Calculated properties

Boltzmann equation in r2SCAN+rVV10 gives InZnPS (R3m, No. 160) a share of the lattice thermal conductivity that is tunnelling between modes at 300 K by the Boltzmann equation in r2SCAN of 0.48 %, a ratio of the best direction's lattice thermal conductivity to the worst's at 300 K by the Boltzmann equation in r2SCAN of 1.16, a lattice thermal conductivity in its worst direction at 300 K by the Boltzmann equation in r2SCAN of 14.68 W/(m K), a mean width of the phonons, as a share of their frequency, at 300 K by the Boltzmann equation in r2SCAN of 1.93 % and a mean lattice thermal conductivity at 300 K by the Boltzmann equation in r2SCAN of 15.47 W/(m K).